DFT results

CdSTe4Zn4 [Imm2], T = 300 K | r2SCAN+rVV10 | lattice thermal conductivity (κ_l) along [100]: 10 W m-1 K-1 | κ_lat (b axis): 7.4 W m-1 K-1 | κ_lat (c axis): 8.1 W m-1 K-1
S4SbY6 [Cmcm] | r2SCAN | hyperbolic spectral bandwidth Δ(ħω): 0.00 eV | mean interband ε″ (800–2500 nm): 35
Rh3Te2 [Cmcm], (001) surface, ending in half a plane of Te over Rh | r2SCAN | work function φ: 4.51 eV
B2 nickel monoaluminide | OFR2 | bulk elastic modulus: 174 GPa [expt.: bulk modulus 166 GPa]
silicon-III | r2SCAN | ΔH_f: 0.19 eV/atom
P-3m1 MgBr2(0001) grown on P63/mmc GaS(0001) | r2SCAN+rVV10 | work per unit area to separate the interface into two free surfaces: 0.191 J/m² | minimum interfacial distance: 3.57 Å | dipole-induced potential shift at the interface: -0.0333 eV
FeIr2Ni [I-4m2] | HSE06 (remark: without LO-TO splitting) | top zone-centre optical mode: 222 cm⁻¹
CaAgP [P-62m], S on P's site, site 2d at 1/3 2/3 0.5, in the growth that favours it most | r2SCAN with HSE06 band edges | ΔE_f(q = +1) with the Fermi energy at the VBM: 1.44 eV | ΔE_f(q = 0) with the Fermi energy at the VBM: 1.59 eV
BCuS2 [I-42d] | r2SCAN | lattice dilation term of the bandgap temperature coefficient at 300 K: -0.09 meV/K | band gap shift due to zero-point lattice expansion: 1 meV | thermal expansion contribution to the band gap renormalization at 300 K (including zero-point expansion): -22 meV
B2Br8Sr [C2/c] | r2SCAN+rVV10 shifted to the HSE06 gap | absorption threshold for vertical transitions at α = 1 μm⁻¹: 5.66 eV | theoretical absorption edge offset above E_g: 0.12 eV | absorption threshold for vertical transitions at α = 10 μm⁻¹: 6.23 eV | linear absorption coefficient (direct transitions, 589 nm): 0.00 per μm | ideal solar cell efficiency for a 0.5 μm thick absorber with direct absorption only: 0.0 %
F2HLa [R3m] | PET-MAD-S 1.6+D3(BJ) (machine-learned potential) (remark: doubtful: it relaxed to a cell whose proportions differ from the given one's by over 8%) | bulk elastic modulus: 58 GPa
α-PbO2-type germanium dioxide [Pbcn] | r2SCAN | elastic stiffness constant C44: 139 GPa | elastic stiffness constant C55: 156 GPa | elastic stiffness constant C66: 178 GPa
ordered In0.5Ga0.5F2 [C2/c] | r2SCAN | ⟨V_Bader⟩(In): 25.3 Å3 | ⟨V_Bader⟩(Ga): 6.5 Å3 | ⟨V_Bader⟩(F): 13.4 Å3
Hf4N(01-13) [P-3m1] | r2SCAN | surface energy per unit area: 1.94 J/m²
Ca3O18Rh2Se6 [R-3c] | r2SCAN + spin-orbit coupling | spin splitting ΔE_VB: 0.00 meV | k-linear spin-splitting coefficient of the valence band: 0.00 eV Å | conduction-band spin splitting: 0.00 meV | spin-splitting parameter α of the conduction band: 0.00 eV Å
amorphous Hf0.7La0.3O1.35N0.34 on GaN | r2SCAN with hybrid band edges (remark: a learned potential made the glass) | valence-band offset ΔE_v (barrier for holes from GaN into Hf0.7La0.3O1.35N0.34): -0.04 eV
NiO12P4Zn [C2/c] | r2SCAN+U | electron DOS effective mass: 28 m₀ | effective conduction band density of states (300 K): 3.7e+21 cm^-3 | separation between the lowest conduction band and the next one of the same spin: 0.13 eV | hole effective mass: 5.2 m₀ | density of states effective mass of holes: 8.8 m₀ | hole effective density of states (Nv) at 300 K: 6.5e+20 cm^-3
Zr3Hg [Pm-3n] | r2SCAN | electron-phonon coupling parameter λ_ep: 0.33 | Σλ_ν/λ for the three lowest phonon branches (ν = 1–3): 14 % | superconducting T_c: 0.00 K | anisotropic superconducting transition temperature: 0.00 K | phonon-enhanced Sommerfeld coefficient: 9.0 mJ/(K² mol of formula units) | total density of states at E_F (spin up + spin down): 0.72 per eV per atom
AgAlS4Si [I-4], n-type carriers | HSE06 + spin-orbit coupling | thermopower S with 1e+18 carriers/cm³ at 300 K: -391 uV/K | thermopower S with 1e+19 carriers/cm³ at 300 K: -204 uV/K | thermopower S with 1e+20 carriers/cm³ at 300 K: -102 uV/K | thermopower S with 1e+21 carriers/cm³ at 300 K: -47 uV/K
BaF7P [P-1], hydrogen interstitial defect, under the most favorable growth conditions for the defect | r2SCAN with HSE06 band edges | formation energy ΔE_f with the Fermi level at the center of the bandgap: 1.36 eV
AlF6NiTl [P312], +3.6% (0001) biaxial strain, out-of-plane dimension fixed | WC | highest spin magnetic moment among all atomic sites: 1.703 Bohr magnetons
melt-quenched amorphous Te-Si-As-S (14 at.% Si, 9 at.% As and 6 at.% S, balance Te) | r2SCAN+rVV10 (remark: a learned potential made the glass) | harmonic vibrational heat capacity per unit mass at 100 K: 0.178 kJ/(kg K) | harmonic vibrational heat capacity per unit mass at 150 K: 0.203 kJ/(kg K) | harmonic vibrational heat capacity per unit mass at 200 K: 0.216 kJ/(kg K) | harmonic vibrational heat capacity per unit mass at 250 K: 0.224 kJ/(kg K) | harmonic vibrational heat capacity per unit mass at 300 K: 0.229 kJ/(kg K) | harmonic vibrational heat capacity per unit mass at 400 K: 0.234 kJ/(kg K)
Zr3PtC [Imma] | r2SCAN | main component V_zz of the EFG tensor at C: -0.38 ×10²¹ V/m² | electric field gradient asymmetry η at the carbon nucleus: 0.10
MnPd14PtS16 [C2] | r2SCAN | density: 6.68 g/cm^3 | cohesive energy E_c: 4.04 eV/atom | density of states at the Fermi level: 0.08 per eV per atom